With r2SCAN+rVV10, we obtain for MgW2CoP4 (P-6m2) a conventional cell volume of 1159 Å³ and a number of atoms in the cell of 80.
With r2SCAN+rVV10, we obtain for Pm7AgCl12 (R-3) a conventional cell volume (hexagonal axes) of 1675 Å³, a number of atoms in the cell of 60 and a volume per atom of 27.92 Å³.
With HSE06, we obtain for W2CoPt2Si4 (P3m1) a conventional cell volume (Z = 1) of 140.5 Å³ and a volume per atom of 15.61 Å³.
Calculations on MgHg3O4 (P3m1) with r2SCAN yield a conventional cell volume of 126.9 Å³ and a number of atoms in the cell of 8.
With PBEsol, we obtain for CaMg14Nb (P-6m2) a conventional cell volume (Z = 1) of 363.0 Å³.
With HSE06+D3, we obtain for Ba5Ti2N6 (P-1) a conventional cell volume (26 atoms) of 492.4 Å³.
With HSE06, we obtain for CdRhNiIn (F-43m) a conventional cell volume of 251.1 Å³ and a number of atoms in the cell of 16.
With PBEsol, we obtain for Sr2RuSnO6 (I4/m) a conventional cell volume (Z = 2) of 253.4 Å³ and a volume per atom of 12.67 Å³.
Calculations on HfZr3Se8 (C2/m) with PBEsol yield a conventional cell volume of 595.7 Å³ and a number of formula units Z of 2.
Calculations on BaLuCu2Ge2 (P-3m1) with LDA yield a conventional cell volume (Z = 1) of 121.6 Å³.
With r2SCAN, we obtain for K2Na3 (P42/mnm) a conventional cell volume (30 atoms) of 1555 Å³.
With r2SCAN+rVV10, we obtain for Mg2ZnCd3Se4Te2 (Cm) a conventional cell volume of 689.7 Å³ and a number of formula units Z of 2.
Calculations on CsNaF2 (R-3m) with PBE yield a conventional cell volume (hexagonal axes) of 241.4 Å³ and a number of formula units Z of 3.
Calculations on Th3MgRh2Pb3 (P63mc) with r2SCAN yield a conventional cell volume (18 atoms) of 479.9 Å³ and a volume per atom of 26.66 Å³.
Calculations on Rb2PbS2 (Ibam) with r2SCAN yield a conventional cell volume of 727.5 Å³, a number of formula units Z of 4 and a volume per atom of 36.38 Å³.
With GFN1-xTB (tight binding), we obtain for Pt (Fm-3m) a conventional cell volume of 69.13 Å³, a number of atoms in the cell of 4 and a volume per atom of 17.28 Å³.